the (010) NdO6SbSr2 surface (P21/c) (O termination above O and SrO, from the bulk band edges) was studied in DFT-r2SCAN (remark: 4f levels left out), where its E_vac − E_CBM equals 1.72 eV.